DFT results

r²SCAN run on Ca2Al2Sn2O9 [Pbcn] finished: bulk modulus K = 133 GPa
r²SCAN run on intermetallic BaCa2LaIr [P4/mmm] finished: bulk modulus K = 34 GPa
r²SCAN+D4 run on GeTe (germanium telluride) [Pnma] finished: bulk modulus K = 23 GPa; vs experiment: GeTe (R3m): bulk modulus 49.9 GPa
r²SCAN run on Ti(SeO3)2 [P21/c] finished: bulk modulus K = 48 GPa
HSE06 run on intermetallic Mg4LaAg [P4/mmm] finished: bulk modulus K = 41 GPa
PBEsol run on intermetallic CaLa3Pt2 [Pmc2_1] finished: bulk modulus K = 54 GPa
r²SCAN+U run on barium copper chromium fluoride BaCuCrF7 [Cc] finished: bulk modulus K = 69 GPa
r²SCAN+rVV10 run on Ba6Sn2NF [Fm-3m] finished: bulk modulus K = 37 GPa
r²SCAN run on fluorite-type PtSn2 finished: bulk modulus K = 106 GPa
r²SCAN+rVV10 run on In4As3P [I-42m] finished: bulk modulus K = 63 GPa
r²SCAN+U+rVV10 run on lithium nickel oxide LiNi3O4 [C2/m] finished: bulk modulus K = 184 GPa
PBEsol run on Ba2ZnCd3Al2Si2 [C2] finished: bulk modulus K = 57 GPa